Computed values

formula  symmetry  method  remark  result
Mg2HgS2Te  #119  GGA-PBEsol  doubtful  volume of the conventional unit cell 320.7 Å³; number of formula units Z 2; volume per atom 26.73 Å³
InSb-I  -  BEEF-vdW  -  unit cell volume 299.6 Å³; number of atoms in the cell 8
TiMoN2  #9  GGA-PBE  -  cell volume V (Z = 8) 317.8 Å³; volume per atom 9.930 Å³
PbCaZrSnO6  #216  GGA-PBE  -  cell volume (40 atoms) 562.3 Å³; volume per atom 14.06 Å³
Cu4Hg2SiGeS4Se4  #1  MACE-MPA-0 (machine-learned potential)  -  cell volume V 350.7 Å³; number of formula units Z 1
kieserite-type MgH2SeO5  C2/c  SevenNet-l3i5 (machine-learned potential)  -  cell volume V (36 atoms) 405.9 Å³; volume per atom 11.28 Å³
Mg4GeS5  I4  r²SCAN  -  volume of the conventional unit cell 364.4 Å³; number of formula units Z 2
In3GaN4  R-3m  MACE-MPA-0 (machine-learned potential)  -  unit cell volume (hexagonal axes) 291.4 Å³; number of formula units Z 3